DFT results

CuCoBr2I2 (P1); r²SCAN+rVV10; magnetic moment per formula unit: 0.00 μB
La2MgTl (Fm-3m); DFT-r2SCAN; magnetic moment per formula unit: 0.00 μB
Fe13Si3 (Pm-3m); DFT-PBEsol; magnetic moment per formula unit: 22.92 μB
Sr2MnVO6 (P4/mmm); DFT-PBE (remark: another spin order may be lower); magnetic moment per formula unit: 2.95 μB
rock-salt CrN; DFT-r2SCAN; magnetic moment per formula unit: 0.00 μB
MnCuGa2 (P4/mmm); MS-B86bl; magnetic moment per formula unit: 2.62 μB
Mn3FeGe2 (Ibam); DFT-r2SCAN; magnetic moment per formula unit: 0.00 μB
Ag2Rh3O8 (C2/m); DFT-r2SCAN; magnetic moment per formula unit: 0.00 μB
Co2NiPt2 (R3m); HSE12 (remark: another spin order may be lower); magnetic moment per formula unit: 6.43 μB
LiGdAg8Cd2Ge4Te8Se8 (C2); r²SCAN+rVV10 (remark: the magnetic order is undecided); magnetic moment per formula unit: 7.00 μB
CuSi64 (R-3m); DFT-r2SCAN; magnetic moment per formula unit: 0.00 μB
KAcTe2 (R-3m); r²SCAN+rVV10; magnetic moment per formula unit: 0.00 μB
Zn4VGaO7 (C2/c); DFT-r2SCAN (remark: another spin order may be lower); magnetic moment per formula unit: 2.00 μB
Sr2NiP2O8 (C2/m); PBE+U; magnetic moment per formula unit: 0.00 μB
PdCl2 (Immm); DFT-PBE; magnetic moment per formula unit: 0.00 μB
SrO3 (Aea2); DFT-r2SCAN; magnetic moment per formula unit: 0.00 μB
Zr3TiN4 (R-3m); DFT-r2SCAN; magnetic moment per formula unit: 0.00 μB
LaZnO2 (Pmm2); DFT-r2SCAN; magnetic moment per formula unit: 0.00 μB
FeCuNi2 (P2/m); LAK (remark: another spin order may be lower); magnetic moment per formula unit: 4.44 μB
CsCrICl2 (P4_2/mcm); r²SCAN+U; magnetic moment per formula unit: 0.00 μB
AgBi3Ta12O36 (P1); DFT-r2SCAN; magnetic moment per formula unit: 2.00 μB
NaTlOsF6 (P312); DFT-r2SCAN; magnetic moment per formula unit: 2.00 μB
NbVO5 (Pnma); r²SCAN+rVV10; magnetic moment per formula unit: 0.00 μB
ScPdCoGa (F-43m); DFT-r2SCAN (remark: not the ground state); magnetic moment per formula unit: 1.09 μB